Calculated properties

formula & symmetry & theory & remark & result \\
\hline
TlScO2 & Pmmn, No. 59 & optB86b-vdW & - & magnetic moment 0.00 μB per formula unit \\
K3Ag2VCl9 & P-3m1, No. 164 & r²SCAN+U+rVV10 & - & magnetic moment 3.0 μB/formula unit \\
YPtAs & P6_3/mmc, No. 194 & r²SCANh & - & net moment 0.00 μB/formula unit \\
CsAgPo & Cmcm, No. 63 & GGA-PBE & - & magnetic moment per formula unit 0.00 μB \\
NaPdSb & F-43m, No. 216 & r²SCAN & - & total spin moment 0.00 μB per formula unit \\
PrBS3 & Pna21 & r²SCAN & 4f moments left out & net moment 0.00 μB/formula unit \\
Ac2Pd2Hg & Pmmn, No. 59 & r²SCAN+rVV10 & - & net moment per formula unit 0.00 μB \\
WTeSe & Pnnm, No. 58 & r²SCAN & - & magnetic moment 0.00 μB/formula unit \\
magnesium hydroxyfluoride & Pnma, No. 62 & r²SCAN & - & magnetic moment 0.00 μB per formula unit \\
Pa2CuGa6 & Fm-3m, No. 225 & r²SCAN & - & net moment 1.9 μB/formula unit \\
Ba2YInO5 & Ima2, No. 46 & r²SCAN & - & net magnetic moment per formula unit 0.00 μB \\
V3O7(OH) & P21/m & r²SCAN+rVV10 & - & magnetic moment 0.00 μB per formula unit \\